| crystal | symmetry | case | theory | remark | result |
|---|---|---|---|---|---|
| Ba1 Pb3 Te4 | No. 65 | - | HSE06 hybrid DFT | - | computed least direct gap 1.49 eV |
| Ca1 Cu2 F6 | No. 139 | - | r2SCAN meta-GGA | - | electron mass (in the ab plane) 4.7 m_e; electron mass (along c) 2.8 m_e |
| La4SnSb2Te | I-4m2 | - | r2SCAN+rVV10 | metallic, and in good metals electrons carry most of the heat | bulk over shear modulus 1.78; longitudinal sound speed 3.95 km/s; transverse sound speed 2.24 km/s; mean sound speed 2.49 km/s; Debye temperature 227 K; minimum lattice thermal conductivity 0.44 W/(m K) |
| elpasolite Rb2KScF6 | Fm-3m | - | r2SCAN + SOC | - | valence spin splitting 0.00 meV; valence spin splitting coefficient α 0.00 eV Å; conduction spin splitting 0.00 meV; conduction spin splitting coefficient α 0.00 eV Å |
| Sc3RuGa2 | P4/mmm | (001) surface, ending in Sc over Ru | r2SCAN meta-GGA | - | work function 3.04 eV |
| O6 Sn3 W1 | No. 173 | - | r2SCAN, on the structure from r2SCAN+rVV10, of the electrons alone, at long wavelengths | - | refractive index in r2SCAN 2.468; birefringence in r2SCAN 0.115 |
| Ag3 Nb1 S4 | No. 215 | V_Ag defect, at the allowed chemical potentials that minimize its formation energy | r2SCAN+rVV10 with HSE06 band edges | - | formation energy with Fermi level in mid gap 0.33 eV |
| BaSe3 | P-421m | electrons | r2SCAN + SOC | - | Seebeck coefficient at 300 K (doping 1e+18 per cm³) -479 μV/K; Seebeck coefficient at 300 K (doping 1e+19 per cm³) -285 μV/K; Seebeck coefficient at 300 K (doping 1e+20 per cm³) -123 μV/K; Seebeck coefficient at 300 K (doping 1e+21 per cm³) -67 μV/K |